First-principles data

MACE-MPA-0 (machine-learned potential) predicts that orthorhombic AgSbSe₃ in Cmcm, no. 63 has a unit cell volume (Z = 4) of 509.4 Å³.
PET-OMat-S (machine-learned potential) predicts that MgTaCo2 in Fm-3m has a unit cell volume of 218.4 Å³ and a number of formula units Z of 4.